Calculated properties

compound	space group	method	Vzz at the Zn nucleus [×10²¹ V/m²]	EFG asymmetry parameter η at the Zn site	Zn NQCC (absolute value) [MHz]	highest ν_NQR(Zn) [MHz]	Vzz at the Sb nucleus [×10²¹ V/m²]	EFG asymmetry parameter η at the Sb site
Mg14ZnSb	Amm2, #38	DFT-r2SCAN	3.31	0.24	9.75	2.89	3.16	0.49